Calculated properties

compound, symmetry, functional, result
NbSI2, C2, rev-vdW-DF2, unit cell volume (16 atoms) 496.5 Å³
Pd4Zn3Al, I4/mmm, PET-OMat-S (machine-learned potential), unit cell volume (16 atoms) 231.9 Å³; volume per atom 14.49 Å³